Computed values

Hf2ZrN4 in Pnma by HSE06 => atomic volume 12.2 Å3/atom
CoZr4N5 in I4/m, alternating spin-up and spin-down (110) planes by r2SCAN+rVV10 (remark: doubtful: it includes the strain energy of another functional's geometry) => E − E(FM start) 30.10 meV per Co atom
LiHfIrSn in F-43m by PBEsol => wavenumber of the lowest-lying optical phonon at the Brillouin zone centre (negative if imaginary) 150.7 1/cm, relative permittivity εr (electronic contribution, averaged over directions) 15.95, polarization-averaged long-wavelength refractive index 3.994, Δn (ne − no) 0.000
Ti3Si4C7 in R3m, pressurized to 3 GPa by r2SCAN => atomic volume 11.3 Å3/atom